## CaPd2Sb (R-3m)
r²SCAN results
width of hyperbolic range: 0.32 eV
mean interband ε2 from 800 to 2500 nm: 11

## Hg3SSe2 (P3m1, trigonal)
PET-MAD-S 1.6 (machine-learned potential) results
lowest optical phonon at the zone centre (negative if imaginary): 16.78 cm⁻¹

## K8AlSb4 (Fd-3m)
r²SCAN+rVV10 results
mean Bader basin volume (K): 25.2 Å³
mean Bader basin volume (Al): 12.8 Å³
mean Bader basin volume (Sb): 65.5 Å³

## Pt3SiSr3 (C2/m, monoclinic)
r²SCAN, from the optical spectrum results
plasma energy of the free electrons: 2.47 eV

## InRh5V4 (P4/mmm, tetragonal)
r²SCAN results
interband ε2 (0.5 eV): 67
interband ε2 (0.75 eV): 51
interband ε2 (1 eV): 47
interband ε2 (1.25 eV): 47
interband ε2 (1.5 eV): 42
interband ε2 (2 eV): 35

## Cu8Hf3 (Pnma, orthorhombic)
r²SCAN results
reflectance (450 nm): 54 %
reflectance (550 nm): 57 %
reflectance (633 nm): 62 %
reflectance (650 nm): 62 %

## Al2LaPd (Cmcm, orthorhombic)
r²SCAN results
mean Bader charge (La): 1.39 e
mean Bader charge (Pd): -3.12 e
mean Bader charge (Al): 0.87 e

## Ag2PbCuBr6 (P1)
r²SCAN+U+rVV10 results
mean Bader basin volume (Ag): 19.7 Å³
mean Bader basin volume (Pb): 24.9 Å³
mean Bader basin volume (Cu): 12.6 Å³
mean Bader basin volume (Br): 32.8 Å³